Simulation summary

## CuHfF₆ (Fm-3m, No. 225)
r²SCAN results
volume of the unit cell (32 atoms): 514.6 Å³
volume per atom: 16.08 Å³

## YCo2B2C (I4/mmm)
GGA-PBEsol results
volume of the unit cell: 125.0 Å³
number of formula units Z: 2

## ScTl3C3 (P63/mmc)
r²SCAN results
unit cell volume (14 atoms): 238.8 Å³

## Na2CdGeSe4 (I-42m)
vdW-DF3-opt1 results
unit cell volume: 377.6 Å³
number of formula units Z: 2

## CsCrCl4 (C2/c)
GGA-PBE results
cell volume (Z = 4): 811.2 Å³

## Gd3Ti4SbO14 (P21)
r2SCAN+U results
volume of the unit cell: 534.2 Å³
number of atoms in the cell: 44

## NiB (I4₁/amd, No. 141)
r²SCAN results
unit cell volume (Z = 8): 126.5 Å³
volume per atom: 7.909 Å³

## La₃FeC₃ (Cmcm, No. 63)
GGA-PBEsol results
cell volume: 497.1 Å³
number of formula units Z: 4
volume per atom: 17.75 Å³

## Ba2Pd4InGe (P-3m1)
r²SCAN results
unit cell volume (8 atoms): 198.6 Å³

## BaMgTe₂ (P4/mmm, No. 123)
HSE results
unit-cell volume: 145.3 Å³
number of atoms in the cell: 4
volume per atom: 36.32 Å³

## TaWCN (P3m1, No. 156)
r²SCAN results
unit cell volume: 42.74 Å³
number of formula units Z: 1

## MgNi₃ (I4/mmm, No. 139)
r²SCAN results
unit-cell volume (8 atoms): 94.48 Å³

## CdCuO2 (P21/m)
GGA-PBEsol results
cell volume V: 102.0 Å³
number of atoms in the cell: 8
volume per atom: 12.75 Å³

## Cd₂Zn₆Se₅STe₂ (Cm, No. 8)
HSE results
cell volume: 817.0 Å³
number of atoms in the cell: 32
volume per atom: 25.53 Å³

## NaYCl₄ (P-1, No. 2)
r2SCAN+rVV10 results
volume of the conventional unit cell (12 atoms): 292.7 Å³
volume per atom: 24.39 Å³

## Al₂NiSi (P6₃/mmc, No. 194)
DFT-LDA results
cell volume V: 109.2 Å³
number of formula units Z: 2

## HgGaCl₄ (P-1, No. 2)
rev-vdW-DF2 results
unit cell volume: 322.4 Å³
number of formula units Z: 2

## Pb6CdZnSe8 (P2/m)
GGA-PBE results
unit cell volume (16 atoms): 447.0 Å³
volume per atom: 27.94 Å³

## Sc2Ag (C2/m)
MACE-MPA-0 (machine-learned potential) results
cell volume V: 134.0 Å³
number of atoms in the cell: 6

## NbMoRuC (P-6m2, No. 187)
SCAN+rVV10 results
unit cell volume: 105.3 Å³
number of atoms in the cell: 8

## TiTaAgC (R3m, No. 160)
PET-MAD-S 1.6 (machine-learned potential) results
volume of the conventional unit cell (hexagonal axes): 172.8 Å³
number of atoms in the cell: 12

## MgTl₂Se₄ (P-42m, No. 111)
PET-OMAD-S (machine-learned potential) results
cell volume V (7 atoms): 200.1 Å³
volume per atom: 28.58 Å³

## TlAl3Te6 (Pm)
r²SCAN results
unit cell volume: 455.2 Å³
number of atoms in the cell: 10

## Pb6Ta8O25 (C2)
HSE results
volume of the conventional unit cell: 1172 Å³
number of atoms in the cell: 78
volume per atom: 15.03 Å³

## Y₄CuZn (P4/mmm, No. 123)
r²SCAN results
cell volume V: 155.7 Å³
number of formula units Z: 1
volume per atom: 25.96 Å³

## K₂NF₇ (P-1, No. 2)
r²SCAN results
cell volume: 357.0 Å³
number of formula units Z: 2

## Zn₄GeSiO₈ (P3m1, No. 156)
GGA-PBEsol results
unit cell volume: 153.1 Å³
number of formula units Z: 1

## Ag₈Ru₈O₂₇ (P-1, No. 2)
r²SCAN results
unit cell volume: 609.3 Å³
number of atoms in the cell: 43

## PtCoTe₂ (R-3m, No. 166)
PET-OMAD-S (machine-learned potential) results
cell volume (hexagonal axes, 12 atoms): 259.0 Å³

## ordered CdS₀.₂Se₀.₈ (Immm, No. 71)
GGA-PBEsol results
unit cell volume (20 atoms): 437.9 Å³
volume per atom: 21.90 Å³

## Mg3CdZn4O8 (Pm)
r²SCAN results
unit cell volume (16 atoms): 197.3 Å³
volume per atom: 12.33 Å³

## cubic AgTaO₃
GGA-PBEsol results
unit cell volume: 61.70 Å³
number of formula units Z: 1